Simulation summary

DFT-r2SCAN gives tetragonal Al2ScCa (#123) a formation energy per atom of -0.33 eV atom⁻¹. r²SCAN+D4 gives Fr5HBr4 (I4/m) a formation energy per atom of -1.70 eV atom⁻¹. DFT-r2SCAN predicts that Heusler SnTiFe2 (#225) has a formation energy per atom of -0.12 eV atom⁻¹. MACE-MPA-0 (machine-learned potential) gives monoclinic Au7Mn5 (#12) a formation energy per atom of -0.06 eV atom⁻¹. DFT-HSE06 predicts that orthorhombic Lu3BO6 (#36) has a formation energy per atom of -3.37 eV atom⁻¹. DFT-r2SCAN predicts that monoclinic SnMg2Se3 (#15) has a formation energy per atom of -1.05 eV atom⁻¹. DFT-r2SCAN gives tetragonal ZnPt12Co3 (#123) a formation energy per atom of -0.19 eV atom⁻¹. DFT-r2SCAN predicts that rhombohedral ordered LiGeAs0.75P0.25 (#160) has a formation energy per atom of -0.35 eV atom⁻¹. MS0 predicts that Zr2TiC3 (I4/mmm) has a formation energy per atom of -0.83 eV atom⁻¹. r²SCAN+rVV10 gives Tl2Y2UTe6 (C2/m) a formation energy per atom of -1.15 eV atom⁻¹. DFT-r2SCAN predicts that Hf3Zr3CN (P3) (1 + 1 superlattice) has a formation energy per atom of -0.79 eV atom⁻¹. vdW-DF-C09 predicts that CaInAlF6 (P312) has a formation energy per atom of -3.37 eV atom⁻¹. DFT-r2SCAN predicts that orthorhombic Ir5Sc2Si3 (#36) has a formation energy per atom of -0.97 eV atom⁻¹. DFT-r2SCAN predicts that monoclinic CoCuS4 (#14) has a formation energy per atom of -0.31 eV atom⁻¹. vdW-DF-cx predicts that orthorhombic HfAgScSe4 (#74) (remark: doubtful: it includes the strain energy of another functional's geometry) has a formation energy per atom of -1.23 eV atom⁻¹. vdW-DF3-opt1 gives tetragonal InPt2TiSr (#119) a formation energy per atom of -0.72 eV atom⁻¹.